Calculated properties

| Crystal | Space group | Functional | Distance between the nearest palladium and tin atoms [Å] | Distance between the nearest gold and tin atoms [Å] |
|---|---|---|---|---|
| Sn6AuPd | C2/m | r²SCAN | 2.66 | 2.74 |